Simulation summary

Within r²SCAN, the Ra3(AsO4)2(0001) surface [P-3m1] is found to have an E_ads(H2O) of -0.75 eV.